tantalum antimonide Ta₃Sb (#223) by DFT-r2SCAN => reflectivity for light of wavelength 450 nm 56 %, reflectivity for light of wavelength 550 nm 51 %, reflectivity for light of wavelength 633 nm 55 %, reflectivity for light of wavelength 650 nm 56 %
AgBi2F8 (C2/m) by DFT-r2SCAN => average volume per atom 13.4 Å³/atom
intermetallic MnRh₄Ga₃ (#47) by DFT-r2SCAN => reflectivity for light of wavelength 450 nm 47 %, reflectivity for light of wavelength 550 nm 47 %, reflectivity for light of wavelength 633 nm 49 %, reflectivity for light of wavelength 650 nm 49 %
CaAu₂GeSe₄ (#23) by r2SCAN+rVV10 => principal component of the electric field gradient at the calcium site -2.86 ×10²¹ V/m², asymmetry parameter of the electric field gradient at Ca 0.28, magnitude of e²qQ/h at the Ca site 2.82 MHz, max. NQR freq. (Ca) 0.600 MHz, principal component of the electric field gradient at the germanium site -0.52 ×10²¹ V/m²
EuPdAu4 (R3m) by DFT-r2SCAN => Eu magnetic moment 6.76 Bohr magnetons
Cu₂CdPbS₃Te (#8) by PET-OMat-S (machine-learned potential) => G_VRH 17.51 GPa, Young's modulus E in the Hill approximation 47.31 GPa, Poisson's ratio from the Hill-averaged bulk and shear moduli 0.351, polycrystalline longitudinal sound velocity 3.677 km s⁻¹, shear sound speed (polycrystalline) 1.762 km s⁻¹, Debye temperature (elastic) 202.6 K
mercury indium uranium chloride HgInUCl₆ (#163) by r2SCAN+rVV10 => average volume per atom 34.1 Å³/atom
RbNiIO₆ (#149) by r2SCAN shifted to the HSE06 gap => ordinary index no at 589 nm (E ⊥ c) 2.26, index of refraction along c at a wavelength of 589 nm 1.92
strontium iridium fluoride SrIrF₆ (#225) by DFT-r2SCAN => magnetization 0.071 T
Cs₂NaNF₆ (#225) by DFT-PBEsol => E_form -1.58 eV atom⁻¹
intermetallic NiCuAu (#12) by DFT-r2SCAN => principal component of the electric field gradient at the nickel site -3.15 ×10²¹ V/m², asymmetry parameter of the electric field gradient at Ni 0.06, magnitude of e²qQ/h at the Ni site 12.4 MHz, max. NQR freq. (Ni) 6.18 MHz, principal component of the electric field gradient at the copper site 0.22 ×10²¹ V/m², asymmetry parameter of the electric field gradient at Cu 0.45
yttrium palladium antimonide Y₂Pd₉Sb (#123) by DFT-r2SCAN => N_4d(EF) of Y in states/(eV·Y atom) 0.18, N_4d(EF) of Pd in states/(eV·Pd atom) 0.079, N_5s(EF) of Sb in states/(eV·Sb atom) 0.011, N_5p(EF) of Sb in states/(eV·Sb atom) 0.25
scandium selenide ScSe₂ (#12), Sb-on-Se substitution, Wyckoff 4i, x = 0.46, y = 0, z = 0.79, growth conditions giving the defect its lowest formation energy by r2SCAN with HSE06 band edges (remark: further charges may be stable) => formation energy at the VBM for charge state +3 1.60 eV, formation energy at the VBM for charge state +1 2.02 eV, formation energy at the VBM for charge state -1 2.82 eV
ZnGeTeO6 (P312) by DFT-r2SCAN => rms thermal displacement of Zn atoms parallel to c at 298 K 0.086 Å, u_rms,⊥c(Zn, 298 K) 0.087 Å, rms thermal displacement of Ge atoms parallel to c at 298 K 0.071 Å, u_rms,⊥c(Ge, 298 K) 0.056 Å, rms thermal displacement of Te atoms parallel to c at 298 K 0.063 Å, u_rms,⊥c(Te, 298 K) 0.052 Å
Ba₂Y₂AgAuSe₂Te₄ (#38) by r2SCAN+D3(BJ)-ATM (remark: doubtful: it includes the strain energy of another functional's geometry) => E_form -1.59 eV atom⁻¹
RhTi5S10 (P-1) by DFT-r2SCAN => C11 160 GPa, C12 35.2 GPa, C13 40.3 GPa, C22 115 GPa, C23 41.4 GPa, C33 142 GPa
Pnma PtSi(100) on Pm-3m SrTiO3(110), fit 2 by r2SCAN+rVV10 with HSE06 band edges (remark: this method failed a lab check: a barrier's change between two metals on one substrate) => electron injection barrier 0.149 eV, hole injection barrier 3.19 eV
thallium manganese uranium selenide Tl₂MnU₂Se₆ (#12) by r2SCAN+rVV10 => per-atom electron population of the occupied U(5f) states 2.9, occupied U 5f band center relative to the Fermi level -1.02 eV, per-atom electron population of the occupied Se(4p) states 4.5, occupied Se 4p band center relative to the Fermi level -2.94 eV
copper indium titanium selenide CuInTiSe₃ (#11) by DFT-r2SCAN => Pugh ratio (K/G) 1.99, compressional wave velocity 3.28 km s⁻¹, transverse sound velocity 1.80 km s⁻¹, average acoustic velocity 2.01 km s⁻¹, Debye temp. 212 K, minimal lattice thermal conductivity (k_min) 0.48 W/m-K
Ta3NbCo2 (Fmm2) by DFT-r2SCAN => ⟨q_Bader⟩(Ta) 0.62 e, ⟨q_Bader⟩(Nb) 0.71 e, ⟨q_Bader⟩(Co) -1.28 e
C₂₄H₁₂Br₂F₈N₆O₂ (#2) by r2SCAN+rVV10 => principal component of the electric field gradient at the oxygen site 19.5 ×10²¹ V/m², asymmetry parameter of the electric field gradient at O 0.45, magnitude of e²qQ/h at the O site 12.1 MHz, max. NQR freq. (O) 3.49 MHz, principal component of the electric field gradient at the bromine site 85.1 ×10²¹ V/m², asymmetry parameter of the electric field gradient at Br 0.12
AgBS₂ (#161), electrons in the conduction band by HSE06 + SOC => (PF/τ)_max (300 K) 15 ×10¹⁰ W/(m K² s), (PF/τ)_max (600 K) 21 ×10¹⁰ W/(m K² s), (PF/τ)_max (900 K) 21 ×10¹⁰ W/(m K² s)
AlInP₂(001) [zincblende (100)] on a gallium arsenide (100) substrate, lattice match 2 by r2SCAN+rVV10 with HSE06 band edges (remark: not checked against measurements) => VBO (film relative to the substrate) -0.73 eV, CBO (film relative to the substrate) 0.16 eV; vs measured: the interface of GaAs with In0.5Al0.5P: valence band offset = 0.62 eV (GaAs's edge is the higher), conduction band offset = 0.31 eV (In0.5Al0.5P's edge is the higher)
AgAsSe₂ (#99) by DFT-r2SCAN => optical absorption per unit volume of a small spherical particle in water between 400 and 700 nm 18 μm²/μm³, optical absorption per unit volume of a small spherical particle in water between 700 and 1350 nm 2.7 μm²/μm³